Simulation summary

Crystal	Space group	System	Functional	Result
Cs2Al(NO3)5	No. 152	-	r²SCAN	m_h* (∥ c) 25 m0
Ba3Fe3NbSi2O14	No. 150	-	r²SCAN+U	average Ba Bader charge 1.66 e; average Fe Bader charge 1.88 e; average Nb Bader charge 2.90 e; average Si Bader charge 3.30 e; average O Bader charge -1.44 e
C26H46Si2	P-1	-	r²SCAN+rVV10	convex hull distance ΔE_hull 115 meV atom⁻¹; atomization energy per atom 4.39 eV/atom; mass density 1.11 g/cc
Ti6Co5Ga	Immm	-	r²SCAN	magnetisation μ_0M 0.38 T; P(E_F) 73 %
ScInF6	No. 148	conduction-band electrons	HSE06 with spin–orbit coupling	S at carrier concentration 1e+18 cm⁻³ and T = 300 K -443 μV/K; S at carrier concentration 1e+19 cm⁻³ and T = 300 K -250 μV/K; S at carrier concentration 1e+20 cm⁻³ and T = 300 K -91 μV/K; S at carrier concentration 1e+21 cm⁻³ and T = 300 K -33 μV/K
Zn3Sn	P-1	-	r²SCAN	average Zn Bader charge -0.01 e; average Sn Bader charge 0.02 e
Sr2ZnO2Cl2	No. 139	(001) face	r²SCAN	surface ionisation energy I at the semilocal level 4.49 eV; surface electron affinity at the semilocal level 2.14 eV
GdCoC	No. 131	-	r²SCAN	formation energy from the elements -0.29 eV/atom
CsSeS	No. 2	-	r²SCAN+rVV10	Cs 5p orbital occupancy per atom 6.0; Cs 5p-band center vs. VBM (occupied states) -8.51 eV; Se 4p orbital occupancy per atom 4.2; Se 4p-band center vs. VBM (occupied states) -3.50 eV; S 3p orbital occupancy per atom 4.7; S 3p-band center vs. VBM (occupied states) -2.36 eV
CmIO5	No. 15	-	r²SCAN	V/N 14.6 Å³/atom
K2ZnBr4	No. 4	conduction-band electrons	HSE06 with spin–orbit coupling	S at carrier concentration 1e+18 cm⁻³ and T = 300 K -367 μV/K; S at carrier concentration 1e+19 cm⁻³ and T = 300 K -180 μV/K; S at carrier concentration 1e+20 cm⁻³ and T = 300 K -53 μV/K
Ta7Te12	No. 12	-	r²SCAN+rVV10	magnetisation μ_0M 0.011 T; P(E_F) 24 %